DFT results

Crystal & Space group & Case & Method & Remark & Result & experiment \\
\hline
4H-SiC & P6$_{3}$mc, no. 186 & titanium-phosphorus pair (Ti$_{\mathrm{Si}}$–P$_{\mathrm{C}}$) & r2SCAN meta-GGA & - & trap level E$_{t}$ − E$_{v}$ (0/+1) 2.04 eV & - \\
tetragonal Gd1 Ru2 Si2 & I4/mmm, no. 139 & - & DFT (PBEsol) & - & electron-phonon resistivity at 300 K 16.0 uOhm cm & - \\
Lu2ScAlO6 & P21/c & - & HSE06 hybrid DFT & - & computed E$_{g}$ 6.49 eV & - \\
orthorhombic La5 Ru1 Te2 & Pbam, no. 55 & - & r2SCAN+rVV10 & - & interband contribution to ε$_{2}$ at 0.5 eV 102; interband contribution to ε$_{2}$ at 0.75 eV 54; interband contribution to ε$_{2}$ at 1 eV 35; interband contribution to ε$_{2}$ at 1.25 eV 23; interband contribution to ε$_{2}$ at 1.5 eV 16; interband contribution to ε$_{2}$ at 2 eV 13 & - \\
triclinic C$_{28}$H$_{29}$NO$_{5}$ & P1, no. 1 & - & r2SCAN+rVV10 & - & first-neighbor distance r(C–H) 1.08 angstrom; first-neighbor distance r(C–O) 1.22 angstrom; shortest C–C bond length 1.33 angstrom; first-neighbor distance r(C–N) 1.38 angstrom & - \\
non-crystalline Se-Ge-Sb (28 at.% Ge and 10 at.% Sb, balance Se) & - & - & r2SCAN+rVV10 & a learned potential made the glass & volumetric mass density 4.479 g cm⁻³; modulus of elasticity 17.075 GPa; mean coordination number ⟨r⟩ 2.650; bond length (mean) 2.449 angstrom; per-atom formation energy -0.191 eV per atom & - \\
tetragonal Ca1 Sb1 Sc1 & P4/nmm, no. 129 & - & r2SCAN+rVV10 & - & d(log moment)/d(log volume) 1.57; bulk modulus B 52.9 GPa & - \\
trigonal S2 Se4 Zr3 & P$\bar{3}$m1, no. 164 & +2% biaxial strain in the (0001) plane, other dimensions held & rVV10 & - & total energy per atom referenced to zero strain 8.201 meV/atom; mean in-plane stress (negative in compression) 2.574 GPa & - \\
tetragonal Ba1 Mg4 Sn2 & P4$_{2}$/mnm, no. 136 & - & r2SCAN meta-GGA & - & N(E$_{F}$) with SOC 0.40 per eV per atom & - \\
hexagonal Hf1 Mn2 & P6$_{3}$/mmc, no. 194 & (10$\bar{1}$1) face, Hf-terminated, with 2 Mn beneath & r2SCAN meta-GGA & - & E$_{vac}$ − E$_{F}$ 3.80 eV & - \\
rhombohedral Ni5 O8 & R$\bar{3}$m, no. 166 & - & HSE06 hybrid DFT & - & site magnetic moment (max.) 1.70 μB; saturation magnetic polarisation J$_{s}$ 0.00 T; E(lowest non-FM order) − E(FM) -92 meV per magnetic atom & - \\
A15 Mo3Ge & Pm-3n & Mg substituting for Ge, 1 in 8 & r2SCAN meta-GGA & - & DOS near E$_{F}$ (about ±0.4 eV) 0.480 states/eV per atom & - \\
ScBiSb2Te6 & R3m & - & N12-SX & - & computed E$_{g}$ 0.84 eV & - \\
rhombohedral Ag3 F6 Na3 O6 W2 & R$\bar{3}$, no. 148 & sodium vacancy (V$_{\mathrm{Na}}$), site 3a at 0 0 0 & DD-RSH-CAM & further charges may be stable & trap level E$_{t}$ − E$_{v}$ (-1/0) 1.89 eV; trap depth E$_{c}$ − E$_{t}$ (-1/0) 4.23 eV & - \\
barium oxide (100) covered by lead sulfide (100) & - & - & r2SCAN+rVV10 & - & W$_{sep}$ 0.588 J m⁻²; minimum interfacial distance 2.36 angstrom; interface dipole potential step ΔV 1.98 eV & - \\
triclinic C$_{15}$H$_{26}$O$_{3}$S & P1, no. 1 & - & r2SCAN+rVV10 & - & electron DOS effective mass 5.8 m_0; effective DOS N$_{c}$ (T = 300 K) 3.5e+20 per cm³; energy separation to the next conduction band 0.25 eV; effective mass of holes 11 m_0; density of states effective mass of holes 9.3 m_0; effective density of states in the valence band at room temperature 7.1e+20 per cm³ & - \\
monoclinic Ag9 Mg3 Sr1 & C2/m, no. 12 & - & r2SCAN meta-GGA & - & interband contribution to ε$_{2}$ at 0.5 eV 105; interband contribution to ε$_{2}$ at 0.75 eV 74; interband contribution to ε$_{2}$ at 1 eV 45; interband contribution to ε$_{2}$ at 1.25 eV 30; interband contribution to ε$_{2}$ at 1.5 eV 18; interband contribution to ε$_{2}$ at 2 eV 6.9 & - \\
β-SeO$_{2}$ & Pmc2$_{1}$, no. 26 & - & HSE06 hybrid DFT & - & electronic contribution to the dielectric constant 3.78; refractive index n 1.94; Δn 0.297; reflectance R (hν < E$_{g}$) 0.103; clamped-ion polarisability 4.80 Å³ per formula unit & SeO2 (P42/mbc): refractive index = 1.76 (at 589 nm), size of the birefringence = 0.03 (at 589 nm) \\
hexagonal LiCdBO$_{3}$ & - & - & r2SCAN meta-GGA & - & heat capacity per unit mass at constant volume and 298 K 0.560 kJ/(kg K) & - \\
rhombohedral Be1 Mg4 S4 Te1 & R3m, no. 160 & - & HSE06 hybrid DFT & - & CBM effective mass 0.27 m_0 & - \\
hexagonal As1 La5 Sn3 & P6$_{3}$/mcm, no. 193 & 119Sn Mössbauer spectroscopy & r2SCAN meta-GGA & - & Sn Mössbauer isomer shift with respect to CaSnO$_{3}$ or SnO$_{2}$ 1.91 mm/s; Sn quadrupole splitting -0.90 mm/s; tin electric field gradient (V$_{zz}$) 10.8 ×10²¹ V/m²; EFG asymmetry parameter η at the Sn site 0.01 & - \\
trigonal Gd2 La1 Pb9 & P$\bar{3}$m1, no. 164 & - & DFT (PBEsol) & - & ρ$_{calc}$ 11.34 g cm⁻³; mean nearest-neighbour (NN) spacing 3.391 angstrom; a-axis length 6.838 angstrom; lattice constant c 8.384 angstrom; mean Gd–neighbor distance (12 nearest neighbors) 3.412 angstrom; mean La–neighbor distance (12 nearest neighbors) 3.438 angstrom & - \\
orthorhombic Ca1 P2 Pd4 & Cmmm, no. 65 & - & r2SCAN meta-GGA & - & interband contribution to ε$_{2}$ at 0.5 eV 69; interband contribution to ε$_{2}$ at 0.75 eV 66; interband contribution to ε$_{2}$ at 1 eV 41; interband contribution to ε$_{2}$ at 1.25 eV 29; interband contribution to ε$_{2}$ at 1.5 eV 21; interband contribution to ε$_{2}$ at 2 eV 15 & - \\
tetragonal Hg2 Mg1 Pb2 Se5 & I$\bar{4}$m2, no. 119 & - & r2SCAN meta-GGA & - & atomic volume 32.6 Å^3/atom & - \\
half-Heusler HfRhBi & - & - & r2SCAN meta-GGA & - & energy separation ΔE to the next valence band 0.00 eV & - \\
orthorhombic Au3 La4 Pb1 & Pmm2, no. 25 & - & DFT (PBEsol) & - & atomic volume 28.1 Å^3/atom & - \\
orthorhombic Na1 O4 Si1 Yb1 & Pnma, no. 62 & - & r2SCAN meta-GGA & - & magnetization M 0.14 μB per atom & - \\
BaBe2Si2O7 & Pmn21 & holes & HSE06 + SOC & The holes are so heavy that they may hop rather than move in bands, which the calculation assumes & (PF/τ)_max (300 K) 11 ×10¹⁰ W/(m K² s); (PF/τ)_max (600 K) 18 ×10¹⁰ W/(m K² s); (PF/τ)_max (900 K) 20 ×10¹⁰ W/(m K² s) & - \\
epsilon-Ag2V4O11 & C2/m & electrons & r2SCAN + SOC & The undoped crystal's own electrons and holes change the coefficient by 10 μV/K or more up to 10¹⁸ per cm³ at 600 K and up to 10¹⁹ at 900 K, and the second set's often at heavier doping and lower temperature too. Those values hang on the gap, and on giving electrons and holes the same relaxation time. r2SCAN usually makes a gap too narrow. HSE06 gives these bands a gap of 1.87 eV & thermoelectric power (TEP) at 600 K with doping of 1e+18 per cubic centimetre -621 μV K⁻¹; thermoelectric power (TEP) at 600 K with doping of 1e+19 per cubic centimetre -499 μV K⁻¹; thermoelectric power (TEP) at 600 K with doping of 1e+20 per cubic centimetre -302 μV K⁻¹; thermoelectric power (TEP) at 600 K with doping of 1e+21 per cubic centimetre -102 μV K⁻¹ & - \\
monoclinic Ca2 Mn1 O6 Ru1 & P2$_{1}$/c, no. 14 & - & HSE06 hybrid DFT & - & computed E$_{g}$ (one spin channel) 3.30 eV & - \\
tetragonal Cr1 Rh4 & I4/mmm, no. 139 & - & HSE06 hybrid DFT & - & atomic volume 13.1 Å^3/atom & - \\
orthorhombic Fe3 Pt4 V1 & Pmma, no. 51 & - & r2SCAN meta-GGA & - & local magnetic moment on V -1.61 μB & - \\